Simulation summary

WIn₂O₆ (P2₁2₁2₁, no. 19) / r²SCAN / a-axis hole effective mass 4.4 m_0 / hole effective mass along [001] 6.7 m_0 / effective hole mass parallel to b 7.5 m_0
NpInTlCl₆ (P4₂nm, no. 102) / r2SCAN+rVV10 / ab-plane hole mass 1.9 m_0 / hole effective mass along [001] 0.85 m_0
Zn₂BaP₂ (P3̄m1, no. 164) / r²SCAN / ab-plane hole mass 0.33 m_0 / hole effective mass along [001] 0.71 m_0
NiBaS₂ (Cmcm, no. 63) / r²SCAN / hole effective mass along [001] 1.1 m_0 / a-axis hole effective mass 5.9 m_0
VZn₂O₄ (C2/m, no. 12) / r2SCAN+U / effective hole mass parallel to b 1.1 m_0 / m* of holes at 6° from the a-axis 3.3 m_0 / hole effective mass m_h* at 6° from the (001) normal 13 m_0
CsNaZn2P2 (P-3m1) / r²SCAN / ab-plane hole mass 0.31 m_0 / hole effective mass along [001] 12 m_0